First-principles data

Rb3Eu(PO4)2 (space group P-3m1)
functional: r²SCAN shifted to the HSE06 gap
n(0): 1.66
high-frequency dielectric constant ε_∞: 2.75
refractive index n (λ = 589 nm): 1.72
long-wavelength Δn: 0.003
birefringence Δn at 589 nm: 0.008
reciprocal dispersive power: 7.3

Ce2K3Se6U (space group C2/m)
functional: r²SCAN+rVV10 shifted to the HSE06 gap
n(0): 2.36
high-frequency dielectric constant ε_∞: 5.58
refractive index n (λ = 589 nm): 2.17
long-wavelength Δn: 0.266
birefringence Δn at 589 nm: 0.065
threshold energy for direct absorption of 1 per micrometer: 1.25 eV

Na2PtH8 (space group C2/m)
functional: r²SCAN shifted to the HSE06 gap
n(0): 1.83
high-frequency dielectric constant ε_∞: 3.35
refractive index n (λ = 589 nm): 1.87
long-wavelength Δn: 0.066
birefringence Δn at 589 nm: 0.073
reciprocal dispersive power: 27

BaLiP (space group P63/mmc)
functional: r²SCAN+rVV10 shifted to the HSE06 gap
n(0): 2.72
high-frequency dielectric constant ε_∞: 7.38
refractive index n (λ = 589 nm): 3.34
long-wavelength Δn: 0.212
birefringence Δn at 589 nm: 0.167
threshold energy for direct absorption of 1 per micrometer: 1.72 eV